Computed values

Formula; Symmetry; Method; Result
As3 Ge1 Mn4; Pmm2; r2SCAN; magnetic moment 1.74 Bohr magnetons per atom
Cd2 Hg3 O4; C2/m; r2SCAN; "volumetric mass density 9.84 g/cm^3; energy above the lowest-energy combination of other phases 10 meV/atom; cohesive energy (E_coh) 2.40 eV per atom"